{"compound": "Tl2Cu2ZrTe4", "space_group": "C2/m", "method": "r2SCAN+rVV10", "volume of the conventional unit cell (Z = 2) [Å³]": 492.5}
{"compound": "CsBiCdCl6", "space_group": "P312", "method": "r2SCAN+rVV10", "volume of the conventional unit cell (9 atoms) [Å³]": 316.1}
{"compound": "NaAlSn2", "space_group": "P212121, no. 19", "method": "DFT (PBE)", "volume of the conventional unit cell [Å³]": 449.8, "number of atoms in the cell": 16, "volume per atom [Å³]": 28.11}
{"compound": "zinc-blende BP", "space_group": "F-43m", "method": "SCAN", "volume of the conventional unit cell [Å³]": 92.43, "number of formula units Z": 4}
{"compound": "Zn5STe4", "space_group": "R3m", "method": "PET-OMat-S (machine-learned potential)", "volume of the conventional unit cell (hexagonal axes) [Å³]": 829.5, "number of atoms in the cell": 30}
{"compound": "LaAl6", "space_group": "P4/nbm, no. 125", "method": "DFT (PBEsol)", "volume of the conventional unit cell (Z = 2) [Å³]": 283.1}
{"compound": "β-Na2S2", "space_group": "P63/mmc", "method": "PET-MAD (a learned potential that was trained on r2SCAN), at its own relaxed structure and not DFT's", "volume of the conventional unit cell (8 atoms) [Å³]": 175.0, "volume per atom [Å³]": 21.88}
{"compound": "enargite Cu3AsS4", "method": "r2SCAN+rVV10", "volume of the conventional unit cell [Å³]": 285.8, "number of formula units Z": 2, "volume per atom [Å³]": 17.86}
{"compound": "V5Pd", "space_group": "P6322", "method": "DFT (PBE)", "volume of the conventional unit cell [Å³]": 168.1, "number of formula units Z": 2}
{"compound": "ErTaC2", "space_group": "R-3m", "method": "DFT (PBEsol)", "volume of the conventional unit cell (hexagonal axes, 12 atoms) [Å³]": 149.1, "volume per atom [Å³]": 12.43}
{"compound": "BaCaPd2Si2", "space_group": "Pmm2", "method": "RPBE", "volume of the conventional unit cell [Å³]": 148.8, "number of formula units Z": 1, "volume per atom [Å³]": 24.79}
{"compound": "InAsS2", "space_group": "C2/m, no. 12", "method": "PET-OMat-S (machine-learned potential)", "volume of the conventional unit cell [Å³]": 421.1, "number of atoms in the cell": 16}
{"compound": "scheelite-type SrMoO4", "space_group": "I41/a, no. 88", "method": "AM05", "volume of the conventional unit cell [Å³]": 351.8, "number of formula units Z": 4}
{"compound": "Sr3Co2Ga6", "space_group": "Immm, no. 71", "method": "DFT (PBE)", "volume of the conventional unit cell [Å³]": 491.5, "number of atoms in the cell": 22, "volume per atom [Å³]": 22.34}
{"compound": "CoMn5S4", "space_group": "Pmm2, no. 25", "method": "DFT (r2SCAN)", "volume of the conventional unit cell [Å³]": 572.1, "number of atoms in the cell": 30}
{"compound": "La2Ni2Au", "space_group": "Cmmm, no. 65", "method": "DFT (r2SCAN)", "volume of the conventional unit cell [Å³]": 214.4, "number of formula units Z": 2}
{"compound": "Al2Tl2OSe3", "space_group": "P3m1, no. 156", "method": "hybrid DFT (HSE06)", "volume of the conventional unit cell [Å³]": 164.5, "number of atoms in the cell": 8, "volume per atom [Å³]": 20.56}
{"compound": "ZnB2CSi", "space_group": "Pmn21, no. 31", "method": "PET-OMat-S (machine-learned potential)", "remark": "doubtful: it relaxed to a cell whose proportions differ from the given one's by over 8%", "volume of the conventional unit cell [Å³]": 128.4, "number of formula units Z": 2, "volume per atom [Å³]": 12.84}
{"compound": "MgZn3S4", "space_group": "C2/m, no. 12", "method": "r2SCAN+rVV10+SOC", "volume of the conventional unit cell [Å³]": 262.5, "number of formula units Z": 2}
{"compound": "PrCuSi", "space_group": "P63/mmc", "method": "DFT (r2SCAN)", "volume of the conventional unit cell (Z = 2) [Å³]": 124.3}
{"compound": "Mg3Se2Te", "space_group": "P3m1, no. 156", "method": "DFT (r2SCAN)", "volume of the conventional unit cell [Å³]": 171.3, "number of atoms in the cell": 6, "volume per atom [Å³]": 28.54}
{"compound": "KNaTe", "space_group": "Pnma", "method": "r2SCAN+rVV10", "volume of the conventional unit cell (12 atoms) [Å³]": 398.3}
{"compound": "CsLi2Bi", "space_group": "R-3m, no. 166", "method": "DFT (r2SCAN)", "volume of the conventional unit cell (hexagonal axes, 12 atoms) [Å³]": 412.8}
{"compound": "Cs2PtH2", "space_group": "I4/mmm, no. 139", "method": "DFT (PBEsol)", "volume of the conventional unit cell (10 atoms) [Å³]": 248.9, "volume per atom [Å³]": 24.89}
{"compound": "GaAlP2", "space_group": "Ima2", "method": "GFN1-xTB (tight binding)", "volume of the conventional unit cell [Å³]": 701.0, "number of atoms in the cell": 32, "volume per atom [Å³]": 21.91}
{"compound": "B2 AuCd", "method": "DFT (r2SCAN)", "volume of the conventional unit cell [Å³]": 37.66, "number of formula units Z": 1}
{"compound": "delta-Ni2Al3", "method": "PET-OMAD-S (machine-learned potential)", "volume of the conventional unit cell (5 atoms) [Å³]": 67.48}
{"compound": "InGa4P3As2", "space_group": "R3m, no. 160", "method": "DFT (LDA)", "volume of the conventional unit cell (hexagonal axes) [Å³]": 656.3, "number of formula units Z": 3}
{"compound": "Y2CoPdC", "space_group": "P4/mmm, no. 123", "method": "rSCAN", "volume of the conventional unit cell (5 atoms) [Å³]": 87.82}
{"compound": "Ni2Pd", "space_group": "P-6m2, no. 187", "method": "DFT (PBEsol)", "volume of the conventional unit cell [Å³]": 72.24, "number of formula units Z": 2, "volume per atom [Å³]": 12.04}
{"compound": "cubic LaFeO3", "space_group": "Pm-3m", "method": "AM05", "volume of the conventional unit cell (Z = 1) [Å³]": 55.23}
{"compound": "MgGaAlSeS2Te", "space_group": "P1", "method": "HISS", "volume of the conventional unit cell (7 atoms) [Å³]": 177.2}